Simulation summary

At the HSE06, as a correction to r²SCAN+rVV10 level, a (010)-oriented surface of orthorhombic ZnLi2SiS4 (No. 31) shows a HSE06 E_vac − E_VBM at the most stable surface of 6.30 eV and a surface electron affinity (EA) from the HSE06 hybrid functional of 2.16 eV.